Calculated properties

HSEsol predicts that a two-dimensional structure of rhombohedral Ti$_2$SbTe$_2$ [R$\bar{3}$m, rhombohedral] (1-layer-thick film) has a calculated band gap of 0.0 eV. r2SCAN meta-GGA predicts that tetragonal Ca$_2$Zn$_3$Ga$_4$Al [P$\bar{4}$m2, tetragonal] has a reflectance (450 nm) of 55 %, a reflectance (550 nm) of 57 %, a reflectance (633 nm) of 57 % and a reflectance (650 nm) of 57 %. r2SCAN meta-GGA predicts that hexagonal Y$_6$FeGe$_2$ [P$\bar{6}$2m, hexagonal] has a net moment of 0.1 μB per atom. r2SCAN+U predicts that KCr(SO4)2 [P-3] has a nearest neighbours (S–O) of 1.45 Å, a nearest neighbours (Cr–O) of 1.97 Å and a nearest neighbours (K–O) of 2.89 Å. r2SCAN meta-GGA gives La2Ta3O8S2 [Pnnm] (at 300 K) a cubic forces at classical thermal displacements percent of harmonic of 15, a four phonon percent of heat carrying phonons scattering of 4 and a tunnelling percent of conductivity of 13. r2SCAN meta-GGA gives monoclinic Ti$_5$Se$_8$ [C2/m, monoclinic] an energy of formation of -1.4 eV per atom. r2SCAN+rVV10 predicts that rhombohedral Pb$_2$PoI$_2$ [R$\bar{3}$m, rhombohedral] has a field gradient Vzz (Pb) of 0.74 ×10²¹ V/m², a field gradient's asymmetry (Pb) of 0.00, a field gradient Vzz (Po) of 4.96 ×10²¹ V/m², a field gradient's asymmetry (Po) of 0.00, a field gradient Vzz (I) of -0.97 ×10²¹ V/m² and a field gradient's asymmetry (I) of 0.00. HSE06+D3 gives CaMgSbCl [R-3m] (on the lattice of CaMgAsCl) a lowest optical phonon at the zone centre (negative if imaginary) of 68.32 cm⁻¹. r2SCAN meta-GGA predicts that monoclinic FeNiGe [P2$_1$/m, monoclinic] has a net moment of 0.9 μB per atom. r2SCAN meta-GGA predicts that monoclinic ScZrFe$_2$Ge$_2$C [Cm, monoclinic] has an energy of formation of -0.5 eV per atom. r2SCAN meta-GGA predicts that rhombohedral BaMg$_2$(PO$_4$)$_2$ [R$\bar{3}$, rhombohedral] has a calculated least direct gap of 6.41 eV. r2SCAN with HSE06 band edges predicts that Sn on In's site in AgMg2InS4 [I-42m] (in the growth that favours it most) (remark: further charges may be stable) has a formation energy with Fermi level at valence band top (charge +1) of -1.11 eV and a formation energy with Fermi level at valence band top (charge -1) of 3.51 eV. r2SCAN meta-GGA predicts that Mg5Ag4Ga [P4/mmm] has a nearest neighbours (Mg–Ag) of 2.86 Å and a nearest neighbours (Mg–Ga) of 2.88 Å. revTPSS gives tetragonal BaCaF$_2$Br$_2$ [P4mm, tetragonal] (cell parameters taken from BaSrF$_2$Br$_2$) a calculated smallest direct gap of 4.758 eV. r2SCAN+rVV10 predicts that Th3P4-type La$_3$Te$_4$ (remark: without LO-TO splitting) has a top optical phonon of 128 cm⁻¹. r2SCAN meta-GGA predicts that rhombohedral TaV$_2$Mo$_2$ [R$\bar{3}$m, rhombohedral] has a mean Bader basin volume (Ta) of 16.2 Å³, a mean Bader basin volume (V) of 11.6 Å³ and a mean Bader basin volume (Mo) of 18.1 Å³. r2SCAN+rVV10 gives monoclinic ScGeTe$_3$ [P2$_1$/m, monoclinic] an energy of formation of -0.6 eV per atom. r2SCAN meta-GGA gives tetragonal YTiSn [P4/nmm, tetragonal] an interband ε2 (0.5 eV) of 16, an interband ε2 (0.75 eV) of 16, an interband ε2 (1 eV) of 20, an interband ε2 (1.25 eV) of 23, an interband ε2 (1.5 eV) of 17 and an interband ε2 (2 eV) of 17. r2SCAN meta-GGA predicts that tetragonal PZT 50/50 [P4mm, tetragonal] has an electrons per atom (filled shells, Pb 6s) of 1.8, a band centre from the valence band top (filled shells, Pb 6s) of -5.64 eV, an electrons per atom (filled shells, Pb 6p) of 0.9, a band centre from the valence band top (filled shells, Pb 6p) of -3.30 eV, an electrons per atom (filled shells, Zr 4d) of 1.8 and a band centre from the valence band top (filled shells, Zr 4d) of -3.51 eV. r2SCAN+rVV10 predicts that Ba8IrO2 [C2/m] has a states at the Fermi level of 0.51 per eV per atom. GGA-PBEsol predicts that cubic Hf$_4$Au$_4$InGa$_3$ [P$\bar{4}$3m, cubic] has a lowest optical phonon at the zone centre (negative if imaginary) of 80.83 cm⁻¹. r2SCAN meta-GGA predicts that tetragonal CaPd$_2$PtB [P4/mmm, tetragonal] has an absorption of a small sphere in water (400 to 700 nm) of 21 μm²/μm³ and an absorption of a small sphere in water (700 to 1350 nm) of 7.2 μm²/μm³. r2SCAN+rVV10 predicts that triclinic C$_8$H$_{14}$CdO$_{12}$ [P$\bar{1}$, triclinic] has an energy above hull of 124 meV/atom, a cohesive energy of 4.57 eV/atom and a density of 2.17 g/cm³. r2SCAN meta-GGA predicts that monoclinic Y$_2$Rh$_2$Zn [C2/c, monoclinic] has a nearest neighbours (Rh–Zn) of 2.56 Å and a nearest neighbours (Y–Rh) of 2.84 Å.